First-principles data

When Gd1 Hg1 Mg1 Pt1 (space group F-43m) is calculated with PBEsol+U, the unit cell volume (Z = 4) is 327.7 Å³. We ran MACE-MPA-0 (machine-learned potential) on Ge1 Hf1 O8 Zr2 (space group I-42m) and found that its unit cell volume is 270.3 Å³, its number of formula units Z is 2 and its volume per atom is 11.26 Å³. We ran r2SCAN on Ge28 Mo1 Na1 Se24 Te6 (space group P1) and found that its unit cell volume is 1482 Å³ and its number of formula units Z is 1. We ran r2SCAN+rVV10 on Cd2 Ti3 (space group I4/mmm) and found that its unit cell volume (Z = 2) is 182.3 Å³ and its volume per atom is 18.23 Å³.